HSE06 gives monoclinic CdGe₂Sn₃Se₆ in C2/m (remark: doubtful: it includes the strain energy of another functional's geometry) an E_mix (ref. CdSnSe₂ and GeSnSe₂, both P4/mmm) of 2.616 meV atom⁻¹.